Compound	Space group	Theory	Result
Tl2Ru2O7	Fd-3m	DFT (r2SCAN)	average spin moment ms per Ru site including the moments it induces 1.89 μB
MnRe2O8	C2/m	r2SCAN+U+rVV10	average spin moment ms per Mn site including the moments it induces 5 μB